Calculated properties

RuAl(110)/Ti-ended Ti₂SC(0001) by r2SCAN+rVV10 → reversible work per unit area to separate the interface into two free surfaces 4.65 J/m^2, work of adhesion (limited to the metal's work of cohesion) 4.65 J/m^2, contact angle 44 deg, interfacial distance 2.29 Å